Simulation summary

r2SCAN meta-GGA predicts that Y2AuGa8 [P4/mmm] has a ρλ figure of merit along the worst transport axis of 24.0 ×10⁻¹⁶ Ω m².

r2SCAN meta-GGA predicts that ZrHfGeC [P6̄m2] has a ρλ figure of merit along the worst transport axis of 26.5 ×10⁻¹⁶ Ω m².

r2SCAN meta-GGA gives InMg₄La₁₅ [P4/mmm] a ρλ figure of merit along the worst transport axis of 17.8 ×10⁻¹⁶ Ω m².

r²SCAN+rVV10 gives Bi₄Pd₃Sr₂ [I4/mmm] a ρλ figure of merit along the worst transport axis of 212 ×10⁻¹⁶ Ω m².

r2SCAN meta-GGA predicts that BiZn₂Au₂ [I4/mmm] has a ρλ figure of merit along the worst transport axis of 15.6 ×10⁻¹⁶ Ω m².

r2SCAN meta-GGA gives Al₂Au₃Sr [Pnma] a ρλ figure of merit along the worst transport axis of 26.3 ×10⁻¹⁶ Ω m².

r²SCAN+rVV10 predicts that AgBa₄Te₃ [Pmmm] has a ρλ figure of merit along the worst transport axis of 70.0 ×10⁻¹⁶ Ω m².

r2SCAN meta-GGA predicts that Zn₃Mg₂Ge [R3̄m] has a ρλ figure of merit along the worst transport axis of 13.2 ×10⁻¹⁶ Ω m².

r2SCAN meta-GGA predicts that Ag₄Sr₃Ba [Pm] has a ρλ figure of merit along the worst transport axis of 33.3 ×10⁻¹⁶ Ω m².

r²SCAN+rVV10 gives Bi₂Y₄N [I4/mmm] a ρλ figure of merit along the worst transport axis of 25.3 ×10⁻¹⁶ Ω m² and a transport spin polarization of 15 %.

r2SCAN meta-GGA predicts that MoW₂V₃ [Cmmm] has a ρλ figure of merit along the worst transport axis of 7.97 ×10⁻¹⁶ Ω m².

r2SCAN meta-GGA predicts that RuNiFeV [Pmmm] has a ρλ figure of merit along the worst transport axis of 11.0 ×10⁻¹⁶ Ω m² and a transport spin polarization of -39 %.

r2SCAN meta-GGA gives Sc4MgC2S [P-6m2] a ρλ figure of merit along the worst transport axis of 389 ×10⁻¹⁶ Ω m² and a transport spin polarization of -27 %.

r2SCAN meta-GGA predicts that Sn₂MgLa₂ [P4/mbm] has a ρλ figure of merit along the worst transport axis of 41.4 ×10⁻¹⁶ Ω m².

r2SCAN meta-GGA predicts that CeNiBiH2 [P63/mmc] has a ρλ figure of merit along the worst transport axis of 83.1 ×10⁻¹⁶ Ω m².

r2SCAN meta-GGA predicts that AuAgP₄ [Cmmm] has a ρλ figure of merit along the worst transport axis of 33.4 ×10⁻¹⁶ Ω m².

r²SCAN+rVV10 gives La₃CSe₂ [C2/c] a ρλ figure of merit along the worst transport axis of 31.3 ×10⁻¹⁶ Ω m².

r²SCAN+rVV10 gives Sr8Bi5S [I-4] a ρλ figure of merit along the worst transport axis of 62.4 ×10⁻¹⁶ Ω m².

r2SCAN meta-GGA gives CuZr₂As [P2₁/m] a ρλ figure of merit along the worst transport axis of 32.8 ×10⁻¹⁶ Ω m².

r2SCAN meta-GGA gives Ti₄PS₅ [C2/m] a ρλ figure of merit along the worst transport axis of 46.4 ×10⁻¹⁶ Ω m².

r2SCAN meta-GGA predicts that Ca2Pt2Zn15 [R-3m] has a ρλ figure of merit along the worst transport axis of 23.4 ×10⁻¹⁶ Ω m².

r2SCAN meta-GGA predicts that InPd₅Mg₂ [Pbam] has a ρλ figure of merit along the worst transport axis of 20.6 ×10⁻¹⁶ Ω m².

r2SCAN meta-GGA predicts that NiCuAu4 [C2/m] has a ρλ figure of merit along the worst transport axis of 12.4 ×10⁻¹⁶ Ω m² and a transport spin polarization of 44 %.

r2SCAN meta-GGA gives AuPt₉Mg₂ [P4/mmm] a ρλ figure of merit along the worst transport axis of 12.5 ×10⁻¹⁶ Ω m².

r2SCAN meta-GGA predicts that DyCo6Ge6 [P6/mmm] has a ρλ figure of merit along the worst transport axis of 55.6 ×10⁻¹⁶ Ω m².

r²SCAN+rVV10 gives LaMg2Bi3 [Pmc21] a ρλ figure of merit along the worst transport axis of 245 ×10⁻¹⁶ Ω m².

r2SCAN meta-GGA gives AgY₅ [P4/mmm] a ρλ figure of merit along the worst transport axis of 70.4 ×10⁻¹⁶ Ω m² and a transport spin polarization of -13 %.

r2SCAN meta-GGA predicts that Zn₇Ag₆ [R3̄m] has a ρλ figure of merit along the worst transport axis of 21.0 ×10⁻¹⁶ Ω m².

r2SCAN meta-GGA gives Mn₂TiAs₄ [C2/m] a ρλ figure of merit along the worst transport axis of 103 ×10⁻¹⁶ Ω m².

r2SCAN meta-GGA gives CoNi2Zn [Pmmm] a ρλ figure of merit along the worst transport axis of 10.7 ×10⁻¹⁶ Ω m² and a transport spin polarization of 55 %.

r²SCAN+rVV10 gives Y5SbAs4 [I4/m] a ρλ figure of merit along the worst transport axis of 86.5 ×10⁻¹⁶ Ω m².

r2SCAN meta-GGA predicts that CuSrSi₂ [P2₁/m] has a ρλ figure of merit along the worst transport axis of 49.1 ×10⁻¹⁶ Ω m².